Calculated properties

Sr2MgPd3Sb4 (No. 115); r2SCAN; states at the Fermi level per eV per atom of its element (Sr 4d) 0.20; states at the Fermi level per eV per atom of its element (Pd 4d) 0.32; states at the Fermi level per eV per atom of its element (Sb 5s) 0.038; states at the Fermi level per eV per atom of its element (Sb 5p) 0.45
AuSn3Te4 (No. 160); r2SCAN+rVV10; states at the Fermi level per eV per atom of its element (Au 5d) 0.24; states at the Fermi level per eV per atom of its element (Sn 5s) 0.17; states at the Fermi level per eV per atom of its element (Sn 5p) 0.091; states at the Fermi level per eV per atom of its element (Te 5s) 0.008; states at the Fermi level per eV per atom of its element (Te 5p) 0.44
Mg5WIr6 (No. 71); r2SCAN; states at the Fermi level per eV per atom of its element (W 5d) 0.34; states at the Fermi level per eV per atom of its element (Ir 5d) 0.33
WPt5 (No. 65); r2SCAN; states at the Fermi level per eV per atom of its element (W 5d) 1.23; states at the Fermi level per eV per atom of its element (Pt 5d) 0.66
MgAg4Zn2Ga2 (No. 12); r2SCAN; states at the Fermi level per eV per atom of its element (Ag 4d) 0.047; states at the Fermi level per eV per atom of its element (Zn 3d) 0.006; states at the Fermi level per eV per atom of its element (Ga 4s) 0.098; states at the Fermi level per eV per atom of its element (Ga 4p) 0.38
La6As3TeSe2 (No. 12); r2SCAN+rVV10; states at the Fermi level per eV per atom of its element (La 5d) 0.61; states at the Fermi level per eV per atom of its element (La 4f) 0.10; states at the Fermi level per eV per atom of its element (As 4s) 0.002; states at the Fermi level per eV per atom of its element (As 4p) 0.064; states at the Fermi level per eV per atom of its element (Te 5s) 0.002; states at the Fermi level per eV per atom of its element (Te 5p) 0.069
CaLaBiFeO6 (No. 7); r2SCAN+U; states at the Fermi level per eV per atom of its element (Ca 3d) 0.004; states at the Fermi level per eV per atom of its element (La 5d) 0.006; states at the Fermi level per eV per atom of its element (La 4f) 0.004; states at the Fermi level per eV per atom of its element (Bi 6s) 0.14; states at the Fermi level per eV per atom of its element (Bi 6p) 0.002; states at the Fermi level per eV per atom of its element (Fe 3d) 0.020
In3Se2 (No. 43); r2SCAN+rVV10; states at the Fermi level per eV per atom of its element (In 5s) 0.10; states at the Fermi level per eV per atom of its element (In 5p) 0.070; states at the Fermi level per eV per atom of its element (Se 4p) 0.11
Pt3Tl2 (No. 194); r2SCAN; states at the Fermi level per eV per atom of its element (Pt 5d) 0.10; states at the Fermi level per eV per atom of its element (Tl 6s) 0.011; states at the Fermi level per eV per atom of its element (Tl 6p) 0.056
LaZn5Al7 (No. 44); r2SCAN; states at the Fermi level per eV per atom of its element (La 5d) 0.54; states at the Fermi level per eV per atom of its element (La 4f) 0.19; states at the Fermi level per eV per atom of its element (Zn 3d) 0.016; states at the Fermi level per eV per atom of its element (Al 3p) 0.27
Y3RuGe2 (No. 62); r2SCAN; states at the Fermi level per eV per atom of its element (Y 4d) 0.52; states at the Fermi level per eV per atom of its element (Ru 4d) 0.84; states at the Fermi level per eV per atom of its element (Ge 4s) 0.011; states at the Fermi level per eV per atom of its element (Ge 4p) 0.41
PuAs (No. 225); r2SCAN+rVV10; states at the Fermi level per eV per atom of its element (Pu 6d) 0.12; states at the Fermi level per eV per atom of its element (Pu 5f) 0.16; states at the Fermi level per eV per atom of its element (As 4s) 0.001; states at the Fermi level per eV per atom of its element (As 4p) 0.081
TaNbMo3 (No. 12); r2SCAN; states at the Fermi level per eV per atom of its element (Ta 5d) 0.45; states at the Fermi level per eV per atom of its element (Nb 4d) 0.46; states at the Fermi level per eV per atom of its element (Mo 4d) 0.37
BaPd5Ag7 (No. 44); r2SCAN; states at the Fermi level per eV per atom of its element (Ba 5d) 0.21; states at the Fermi level per eV per atom of its element (Pd 4d) 0.37; states at the Fermi level per eV per atom of its element (Ag 4d) 0.038
Y2Au2In (P4/mbm); r2SCAN; states at the Fermi level per eV per atom of its element (Y 4d) 0.90; states at the Fermi level per eV per atom of its element (Au 5d) 0.069; states at the Fermi level per eV per atom of its element (In 5s) 0.037; states at the Fermi level per eV per atom of its element (In 5p) 0.47
Mg2RhAu (No. 123); r2SCAN; states at the Fermi level per eV per atom of its element (Rh 4d) 0.38; states at the Fermi level per eV per atom of its element (Au 5d) 0.034
WRh2Pt (No. 40); r2SCAN; states at the Fermi level per eV per atom of its element (W 5d) 0.51; states at the Fermi level per eV per atom of its element (Rh 4d) 0.77; states at the Fermi level per eV per atom of its element (Pt 5d) 0.45
TiV (P21/m); r2SCAN; states at the Fermi level per eV per atom of its element (Ti 3d) 1.00; states at the Fermi level per eV per atom of its element (V 3d) 0.78
NbZn2Ga (No. 123); r2SCAN; states at the Fermi level per eV per atom of its element (Nb 4d) 0.54; states at the Fermi level per eV per atom of its element (Zn 3d) 0.010; states at the Fermi level per eV per atom of its element (Ga 4s) 0.003; states at the Fermi level per eV per atom of its element (Ga 4p) 0.13
Sc3N2S (No. 164); r2SCAN; states at the Fermi level per eV per atom of its element (Sc 3d) 0.35; states at the Fermi level per eV per atom of its element (N 2p) 0.028; states at the Fermi level per eV per atom of its element (S 3p) 0.039
Ir2MnGa (No. 123); r2SCAN; states at the Fermi level per eV per atom of its element (Ir 5d) 0.57; states at the Fermi level per eV per atom of its element (Mn 3d) 0.34; states at the Fermi level per eV per atom of its element (Ga 4s) 0.008; states at the Fermi level per eV per atom of its element (Ga 4p) 0.099
Mn3Zn5 (No. 65); r2SCAN; states at the Fermi level per eV per atom of its element (Mn 3d) 0.61; states at the Fermi level per eV per atom of its element (Zn 3d) 0.009
MgTi2Al2 (No. 127); r2SCAN; states at the Fermi level per eV per atom of its element (Ti 3d) 1.67; states at the Fermi level per eV per atom of its element (Al 3p) 0.29
Sr2RhCuAl4 (No. 38); r2SCAN; states at the Fermi level per eV per atom of its element (Sr 4d) 0.46; states at the Fermi level per eV per atom of its element (Rh 4d) 0.37; states at the Fermi level per eV per atom of its element (Cu 3d) 0.066; states at the Fermi level per eV per atom of its element (Al 3p) 0.40